Computed values

With r²SCAN+rVV10 with HSE06 band edges, we obtain for a Pd3S(001)/LiAlGe(110) Schottky contact (remark: this method failed a lab check: a barrier's change between two metals on one substrate) a Schottky barrier Φn of 0.26 eV and a Schottky barrier Φp of 0.07 eV. With r²SCAN+rVV10 with HSE06 band edges, we obtain for an In(101)/AgInS2(101) Schottky contact (remark: this method failed a lab check: a barrier's change between two metals on one substrate) a Schottky barrier Φn of 0.17 eV and a Schottky barrier Φp of 1.28 eV. With r²SCAN+rVV10 with HSE06 band edges, we obtain for a Cu3Al(100)/CdTe(110) Schottky contact (remark: this method failed a lab check: a barrier's change between two metals on one substrate) a Schottky barrier Φn of 0.192 eV and a Schottky barrier Φp of 1.10 eV. With r²SCAN with HSE06 band edges, we obtain for RhBi on Si(001) (remark: this method failed its lab check) a Schottky barrier Φn of 0.61 eV and a Schottky barrier Φp of 0.51 eV. Calculations on WC on GaSb(001) with r²SCAN with HSE06 band edges (remark: this method failed a lab check: a barrier's change between two contacts on one III–V crystal; this method failed a lab check: a barrier's change between two nitrides or other such compounds on Si or Ge) yield a Schottky barrier Φn of 0.42 eV and a Schottky barrier Φp of 0.12 eV. Calculations on an YIr2(110)/LaRhO3(100) Schottky contact with r²SCAN+rVV10 with HSE06 band edges (remark: this method failed a lab check: a barrier's change between two metals on one substrate) yield a Schottky barrier Φn of 0.897 eV and a Schottky barrier Φp of 1.25 eV. Calculations on a VN(100)/MgAl2O4(100) Schottky contact with r²SCAN+rVV10 with HSE06 band edges (remark: this method failed a lab check: a barrier's change between two metals on one substrate) yield a Schottky barrier Φn of 3.22 eV and a Schottky barrier Φp of 4.05 eV. With r²SCAN with HSE06 band edges, we obtain for LaSn3 on SiGe(001) (remark: this method failed its lab check) a Schottky barrier Φn of 0.39 eV and a Schottky barrier Φp of 0.65 eV. Calculations on RuO2 in contact with GaN(10-10) with r²SCAN with HSE06 band edges (remark: this method failed its lab check) yield a Schottky barrier Φn of 1.73 eV and a Schottky barrier Φp of 1.43 eV. Calculations on a Bi2Ir2O7(111)/Li3P(0001) Schottky contact with r²SCAN+rVV10 with HSE06 band edges (remark: this method failed a lab check: a barrier's change between two metals on one substrate) yield a Schottky barrier Φn of 0.308 eV and a Schottky barrier Φp of 0.977 eV. Calculations on an Ag(111)/SnS2(0001) Schottky contact with r²SCAN+rVV10 with HSE06 band edges (remark: this method failed a lab check: a barrier's change between two metals on one substrate) yield a Schottky barrier Φn of 0.210 eV and a Schottky barrier Φp of 2.07 eV. Calculations on an Ag(111)/NaTmS2(0001) Schottky contact with r²SCAN+rVV10 with HSE06 band edges (remark: this method failed a lab check: a barrier's change between two metals on one substrate; 4f levels left out) yield a Schottky barrier Φn of 2.41 eV and a Schottky barrier Φp of 0.754 eV. With r²SCAN+rVV10 with HSE06 band edges, we obtain for I4/mmm NbGa3(001) on P21/c Ca3WO6(010) (remark: this method failed a lab check: a barrier's change between two metals on one substrate) a Schottky barrier Φn of 0.479 eV and a Schottky barrier Φp of 4.14 eV. Calculations on Ti in contact with CdTe(110) with r²SCAN with HSE06 band edges (remark: this method failed a lab check: a barrier's change between two contacts on one III–V crystal; this method failed a lab check: a barrier's change between two nitrides or other such compounds on Si or Ge) yield a Schottky barrier Φn of -0.15 eV and a Schottky barrier Φp of 1.39 eV. Experimentally, Ti on CdTe has a Schottky barrier for holes of 1.15 eV. Calculations on a NbRu(111)/AlGaN2(100) [wurtzite (11-20)] Schottky contact with r²SCAN+rVV10 with HSE06 band edges (remark: this method failed a lab check: a barrier's change between two metals on one substrate) yield a Schottky barrier Φn of 1.79 eV and a Schottky barrier Φp of 2.60 eV. Calculations on Nb(110) bonded to rhombohedral perovskite-structured LaAlO3(10−14) with r²SCAN+rVV10 with HSE06 band edges yield a Schottky barrier Φn of 1.02 eV.